Formula & Space group & Method & Result \\
\hline
CrGeSe3 & No. 148 & r2SCAN+rVV10 & cell volume (hexagonal axes, Z = 6) 676.8 Å³ \\
alpha-GeTe & - & WC & cell volume V (hexagonal axes, 6 atoms) 162.1 Å³ \\
Ag2Sb2Se3S3 & No. 8 & DFT (PBEsol) & cell volume V 448.7 Å³; number of atoms in the cell 20; volume per atom 22.43 Å³ \\
NiAgAu & P4/nmm & DFT (r2SCAN) & unit cell volume 90.66 Å³; number of atoms in the cell 6 \\
L21 Ni2MnIn & - & CHGNet 0.3.0 (machine-learned potential) & unit cell volume 221.9 Å³; number of atoms in the cell 16 \\
InGa2AlAsN3 & No. 8 & DFT (r2SCAN) & volume of the conventional unit cell 259.3 Å³; number of atoms in the cell 16 \\
TiRu3Al2 & No. 65 & rev-vdW-DF2 & cell volume V (Z = 2) 166.3 Å³; volume per atom 13.86 Å³ \\
CoO2 & I4/m & DFT (r2SCAN) & conventional cell volume (24 atoms) 248.4 Å³ \\
HfSiO4 & Ima2 & DFT-LDA & cell volume 589.4 Å³; number of atoms in the cell 24 \\
LiScO2 & No. 141 & DFT (PBE) & volume of the conventional unit cell 166.1 Å³; number of atoms in the cell 16 \\
SrNbS3 & No. 221 & PET-MAD-S 1.6 (machine-learned potential) & volume of the conventional unit cell 114.2 Å³; number of formula units Z 1; volume per atom 22.84 Å³ \\
VOSe & No. 62 & r2SCAN+rVV10 & unit cell volume (12 atoms) 174.7 Å³; volume per atom 14.56 Å³ \\
BaCa2Pt3 & Cmcm & r2SCAN+rVV10 & unit-cell volume (Z = 4) 591.1 Å³ \\
NbWMo2 & Pm & DFT (PBE) & unit cell volume 131.1 Å³; number of atoms in the cell 8 \\
Ba2Pt6GaAs & No. 166 & DFT (r2SCAN) & volume of the unit cell (hexagonal axes, Z = 3) 656.4 Å³ \\
BrCl & No. 8 & PET-OMat-S+D3(BJ) (machine-learned potential) & volume of the unit cell (Z = 4) 255.4 Å³ \\